Simulation summary

At the rev-vdW-DF2 level, PtGaSe$_3$ in P$\bar{3}$m1, no. 164 shows a formation energy of -0.43 eV/atom.
At the DFT (r2SCAN) level, Nb$_3$O$_7$F in Cm, no. 8 (remark: signs depend on the cell's orientation) shows a second-harmonic coefficient (d33) of -12.5 pm/V, a second-harmonic coefficient (d31) of -3.62 pm/V, a second-harmonic coefficient (d32) of -0.81 pm/V, a second-harmonic coefficient (d11) of -0.21 pm/V, a second-harmonic coefficient (d13) of -0.12 pm/V and a second-harmonic coefficient (d12) of -0.05 pm/V.